Calculated properties

Ag2Bi2Al2S3Cl8 in #190 | r2SCAN+rVV10 | root-mean-square displacement of sulfur along the c axis at 298 K: 0.155 Å | root mean square atomic displacement (S, ⊥ c, 298 K): 0.133 Å | root-mean-square displacement of chlorine along the c axis at 298 K: 0.180 Å | root mean square atomic displacement (Cl, ⊥ c, 298 K): 0.196 Å
V4Ga3Al in Pm | r2SCAN meta-GGA | V-3d N(E_F) per eV per V atom: 0.55 | Ga-4s N(E_F) per eV per Ga atom: 0.018 | Ga-4p N(E_F) per eV per Ga atom: 0.086 | Al-3p N(E_F) per eV per Al atom: 0.090
TiRh2Al5 in Cm | HSE12s | D(E) averaged from about 0.2 eV below to about 0.2 eV above E_F: 0.374 states/eV per atom
CaIn2 in #194, (11-20)-plane biaxial strain: +4.5% | LAK | theoretical energy gap: 0.00 eV